compound, space group, system, functional, adsorption energy of O by HSE06+D4 [eV]
rhombohedral Rh4 Sc3 Zn1, R-3m, (11-20) surface, the study of adsorption in HSE06+D4 (starting from r²SCAN's structures), -1.77
tetragonal Mo1 Nb3, P4/mmm, (1 1 0) surface, the study of adsorption in HSE06+D4 (starting from r²SCAN's structures), -2.489